Calculated properties

## YNp$_{3}$H$_{8}$ (space group Pm$\bar{3}$m)
LDA results
remark: another spin order may be lower
total magnetic moment per formula unit: 11.51 μB

## Li$_{2}$Ni$_{4}$O$_{5}$ (space group P$\bar{3}$m1)
r²SCAN+U+rVV10 results
total magnetic moment per formula unit: 0.00 μB

## NiZrO$_{3}$ (space group R$\bar{3}$)
LDA+U results
remark: other calculations of this phase find no net moment
total magnetic moment per formula unit: 2.0 μB

## Li2CrO4 (space group I-42d)
PBEsol results
total magnetic moment per formula unit: 0.00 μB

## TaO2Br (space group Cmcm)
r²SCAN+D4 results
total magnetic moment per formula unit: 0.00 μB

## Y3Pd2 (space group R-3)
r²SCAN+rVV10 results
total magnetic moment per formula unit: 0.00 μB

## Sr$_{2}$AgCu$_{2}$V$_{3}$O$_{12}$ (space group I4$_{1}$/a)
r²SCAN+U results
remark: the magnetic order is undecided
total magnetic moment per formula unit: 0.00 μB

## Pb3CrO6 (space group P-1)
HSE06 results
total magnetic moment per formula unit: 0.00 μB